Simulation summary

Calculations on Mg3S3TeZn (Pm) with MACE-MPA-0 (machine-learned potential) yield a unit cell volume of 198.7 Å³ and a number of formula units Z of 1.

With r2SCAN, we obtain for Co3FePt2 (P2/c) a unit cell volume (12 atoms) of 152.4 Å³ and a volume per atom of 12.70 Å³.

Calculations on As5Ga2In4P (Cm) with PBE yield a unit cell volume of 654.8 Å³, a number of formula units Z of 2 and a volume per atom of 27.28 Å³.

Calculations on Cs2CuLiO28Ta8Y4 (P2) with HSE06 yield a unit cell volume of 629.2 Å³ and a number of formula units Z of 1.

With HSE06, we obtain for NbMoAs4 (P2/m) a unit cell volume of 206.2 Å³ and a number of formula units Z of 2.

Calculations on Pt2CuH2 (I4/mmm) with r2SCAN yield a unit cell volume of 98.20 Å³, a number of formula units Z of 2 and a volume per atom of 9.820 Å³.

With BLYP, we obtain for BaTi4O9 (Pmmn) a unit cell volume (28 atoms) of 367.9 Å³ and a volume per atom of 13.14 Å³.

With r2SCAN+U, we obtain for AsFeO4 (F-43m) a unit cell volume (Z = 4) of 534.2 Å³.

Calculations on Mn3SiTi2 (P6_3/mmc) with r2SCAN yield a unit cell volume of 162.0 Å³, a number of atoms in the cell of 12 and a volume per atom of 13.50 Å³.

With r2SCAN, we obtain for CsLi2O4V (I-42m) a unit cell volume (16 atoms) of 235.4 Å³ and a volume per atom of 14.71 Å³.

With HSEsol, we obtain for AlRh4Sc2Tl (P4/mmm) a unit cell volume (Z = 1) of 122.3 Å³ and a volume per atom of 15.29 Å³.

With r2SCAN, we obtain for B19 MoRh a unit cell volume (Z = 2) of 57.91 Å³.

Calculations on F4Sn (I4/mmm) with revPBE+D3 yield a unit cell volume of 143.6 Å³ and a number of atoms in the cell of 10.

With r2SCAN, we obtain for IrTb3Te2 (C2/m) a unit cell volume (24 atoms) of 673.0 Å³ and a volume per atom of 28.04 Å³.

Calculations on TiP-type AsZr (P6_3/mmc) with r2SCAN yield a unit cell volume of 163.9 Å³, a number of formula units Z of 4 and a volume per atom of 20.49 Å³.

Calculations on BiO6Sr2Ta (Amm2) with MACE-MPA-0 (machine-learned potential) yield a unit cell volume of 486.5 Å³, a number of atoms in the cell of 20 and a volume per atom of 24.33 Å³.

Calculations on Ba3NiO9Ta2 (P-3m1) with PBEsol yield a unit cell volume of 198.9 Å³ and a number of formula units Z of 1.

Calculations on B3 MgO with r2SCAN yield a unit cell volume (8 atoms) of 94.68 Å³.

With PET-MAD-S 1.6 (machine-learned potential), we obtain for As2GaIn3Sb2 (Amm2) a unit cell volume of 507.2 Å³ and a number of atoms in the cell of 16.

Calculations on As2CuO6 (C2/m) with r2SCAN yield a unit cell volume of 178.7 Å³ and a number of atoms in the cell of 18.

With PBE, we obtain for AgTe (Pnma) a unit cell volume (Z = 16) of 873.0 Å³.

Calculations on OPU (P4/nmm) with BEEF-vdW yield a unit cell volume of 91.08 Å³ and a number of atoms in the cell of 6.

Calculations on HfO4Ti (Pmn2_1) with SevenNet-l3i5+D3(BJ) (machine-learned potential) yield a unit cell volume of 225.2 Å³ and a number of atoms in the cell of 12.

Calculations on CuNi (P-3m1) with EAM (force field) yield a unit cell volume (Z = 2) of 46.07 Å³.

With PET-MAD-S 1.6 (machine-learned potential), we obtain for Ag2AsS4Tl (I222) a unit cell volume (16 atoms) of 383.4 Å³.

Calculations on O8Ti2VW (C2/m) with PBE yield a unit cell volume (24 atoms) of 261.9 Å³.

Calculations on As3Ga4Sb (Pm) with r2SCAN yield a unit cell volume of 193.7 Å³ and a number of formula units Z of 1.

With r2SCAN, we obtain for CoNi (R-3m) a unit cell volume (hexagonal axes, Z = 6) of 127.1 Å³ and a volume per atom of 10.60 Å³.

With PBEsol, we obtain for CuNi4Zn5 (P4/mmm) a unit cell volume (Z = 1) of 116.4 Å³.

Calculations on Ta2Nb3C5 (R-3m) with PET-OMat-S (machine-learned potential) yield a unit cell volume (hexagonal axes) of 340.6 Å³ and a number of atoms in the cell of 30.

Calculations on keatite (O2Si) with PBEsol yield a unit cell volume of 513.2 Å³ and a number of atoms in the cell of 36.

Calculations on AsP3Sc8Te3 (R-3m) with r2SCAN yield a unit cell volume (hexagonal axes) of 1026 Å³ and a number of atoms in the cell of 45.